DFT results

At the r2SCAN with HSE06's shift level, melt-quenched amorphous Ge0.05Te0.14S0.81 (remark: a learned potential made the glass; this method failed a lab check: Tauc gap, between like materials) shows a theoretical E_Tauc of 1.369 eV.
According to r2SCAN with HSE06's shift, amorphous La56Al30Hf14 oxide (remark: a learned potential made the glass) has a theoretical E_Tauc of 5.483 eV and a refractive index at 633 nm of 1.966.
At the r2SCAN with HSE06's shift level, melt-quenched amorphous Ge0.23Sb0.2Te0.19S0.38 (remark: a learned potential made the glass; this method failed a lab check: Tauc gap, between like materials) shows a theoretical E_Tauc of 1.007 eV.
At the r2SCAN with HSE06's shift level, melt-quenched amorphous HfZrSiOxNy (Hf:Zr:Si = 57:27:16, O:N = 82:18) (remark: a learned potential made the glass) shows a theoretical E_Tauc of 3.945 eV and a refractive index at 633 nm of 2.179.
At the r2SCAN with HSE06's shift level, amorphous Ge32Sb20Se28S20 (remark: a learned potential made the glass; this method failed a lab check: Tauc gap, between like materials) shows a theoretical E_Tauc of 0.939 eV.
According to r2SCAN with HSE06's shift, a-SiO₂–TiO₂ (88 mol% SiO₂, 12 mol% TiO₂) (remark: a learned potential made the glass) has a theoretical E_Tauc of 5.206 eV and a refractive index at 633 nm of 1.538.
At the r2SCAN with HSE06's shift level, a-Si-B-Al-Y-O (cation ratio Si:B:Al:Y = 72:12:9:7) (remark: a learned potential made the glass) shows a theoretical E_Tauc of 6.840 eV and a refractive index at 633 nm of 1.512.
At the r2SCAN with HSE06's shift level, amorphous Si76Al24 oxynitride with 16% N (remark: a learned potential made the glass) shows a theoretical E_Tauc of 6.033 eV and a refractive index at 633 nm of 1.599.
At the r2SCAN with HSE06's shift level, amorphous Si48Al40Ca12 oxynitride with 11% N (remark: a learned potential made the glass) shows a theoretical E_Tauc of 5.834 eV and a refractive index at 633 nm of 1.633.